Calculations on Cd$_2$ZrN$_2$ (space group P$\bar{3}$m1) with GGA-PBEsol (remark: without LO-TO splitting) yield a maximum zone-center phonon frequency (no LO-TO splitting) of 568 cm^-1.